First-principles data

According to r2SCAN with HSE06 band edges, Yb$_\text{Na}$ in Na$_{4}$GeO$_{4}$ (sodium orthogermanate) [P-1, no. 2] (2i site at (0.26, 0.24, 0.01)) (remark: further charges may be stable) has a zero phonon line (electron capture at charge +2) of 2.59 eV, a relaxation energy (electron capture at charge +2) of 0.87 eV, a mean phonon energy (electron capture at charge +2) of 69 meV, a lower bound on the Huang Rhys factor (electron capture at charge +2) of 12.6, a classical barrier to nonradiative capture (electron capture at charge +2) of 0.85 eV and an emission peak if radiative (electron capture at charge +2) of 1.72 eV. At the PET-MAD-S 1.6 (machine-learned potential) level, Ru$_{2}$PtIn [I4/mmm, no. 139] shows a bulk modulus of 205 GPa. According to r2SCAN+rVV10, Zn$_{4}$MnTe$_{5}$ [P3m1, no. 156] has a mean Bader basin volume (Zn) of 16.9 Å³, a mean Bader basin volume (Mn) of 16.9 Å³ and a mean Bader basin volume (Te) of 40.5 Å³. At the LDA level, W$_{2}$SeS$_{2}$Te [P1, no. 1] shows a hole mass (harmonic mean over directions) of 0.902 m_e. At the phonons alone in r2SCAN, at 300 K level, YB4 [P4/mbm] shows a mean free path of electrons at 300 K in r2SCAN of 18.6 nm. At the r2SCAN+U level, Ba$_{2}$TmMoO$_{6}$ [I4/mmm, no. 139] shows an electron mass (in the ab plane) of 1.2 m_e and an electron mass (along c) of 0.60 m_e. According to PBE0, Ga$_{5}$InP$_{4}$Sb$_{2}$ [Pmm2, no. 25] has a calculated smallest direct gap of 1.624 eV. According to HSE, MnScWO$_{6}$ [P4$_{2}$nm, no. 102] has a sizes of the largest moments within atomic spheres (Mn) of 3.37 μB. At the r2SCAN+U level, CuMg$_{6}$MnO$_{8}$ [P4/mmm, no. 123] shows a log moment slope with log volume of 0.11 and a hydrostatic bulk modulus of 169 GPa. At the r2SCAN+SOC level, InGa$_{5}$P$_{3}$Sb$_{3}$ [P3m1, no. 156] shows a volume of 25.4 Å³/atom. According to r²SCAN, Hg$_{3}$Se$_{2}$F$_{2}$ [I2$_{1}$3, no. 199] has a mean Bader charge (Hg) of 0.66 e, a mean Bader charge (Se) of -0.21 e and a mean Bader charge (F) of -0.78 e. According to r2SCAN+rVV10, C$_{4}$H$_{8}$Cl$_{2}$NpO$_{3}$ [C2/c, no. 15] has a mean phonon frequency (Np) of 132 cm-1, a mean phonon frequency (H) of 1695 cm-1, a mean phonon frequency (C) of 801 cm-1, a mean phonon frequency (O) of 472 cm-1 and a mean phonon frequency (Cl) of 161 cm-1.